Hf2N2S [Immm, orthorhombic], (001) facet, top layer half a plane of S, then Hf
functional: r2SCAN meta-GGA
empty surface states below conduction bottom: 0.14 eV
tensile surface stress averaged over directions: -1.0 N/m